compound & symmetry & theory & result \\
\hline
AuGaSe2 & P3m1 & PBEsol & unit cell volume (4 atoms) 100.2 Å³ \\
GeSi2O6 & C2 & PET-OMat-S (machine-learned potential) & unit-cell volume 245.5 Å³; number of formula units Z 2 \\